Computed values

formula	symmetry	case	method	SOC-corrected G₀W₀ bandgap (HSE06 starting point) [eV]	conduction-band-edge exchange splitting ΔEex (G₀W₀/HSE06 + SOC) [eV]	E(lowest empty d) − E_CBM (G₀W₀/HSE06 + SOC) [eV]
MgMnGe2O6	R3	start: HSE06	spin-polarised G0W0 from HSE06 (with r2SCAN+U's spin-orbit coupling added)	5.16	0.00	2.26